First-principles data

* rock-salt ScP: HSE conventional cell volume (Z = 4) 149.5 Å³
* Rh3Zr5 [P63/mcm]: r²SCAN cell volume V (16 atoms) 307.7 Å³